Simulation summary

## lithium nickel silicide (LiNi₂Si) [Fm3̄m, no. 225], (110) face, 3.9 Å thick film
PBEsol+DMFT results
electronic specific heat coefficient: 4.516 mJ/(mol K²)